formula  symmetry  method  result
Sc3Zr3FeSb2  P-62m  r2SCAN  density of states at the Fermi level 0.51 per eV per atom
FeNb2VSe10  Pm  r2SCAN+rVV10  shortest Se–Se bond length 2.36 angstrom; shortest Fe–Se distance 2.42 angstrom; shortest V–Se distance 2.45 angstrom; shortest Nb–Se distance 2.63 angstrom
Ca2Pt5Ga4  Fmmm  r2SCAN  real relative permittivity (n² − k²) at 633 nm -7.3; imaginary dielectric function ε2(633 nm) 13
Y2ScZrO  P4/mmm  r2SCAN  electric field gradient (EFG) Vzz at yttrium nuclei -0.83 ×10²¹ V/m²; η of the EFG at Y 0.91; electric field gradient (EFG) Vzz at scandium nuclei -4.17 ×10²¹ V/m²; η of the EFG at Sc 0.00; absolute value of the nuclear quadrupole coupling constant of scandium 22.2 MHz; highest Sc NQR frequency 4.75 MHz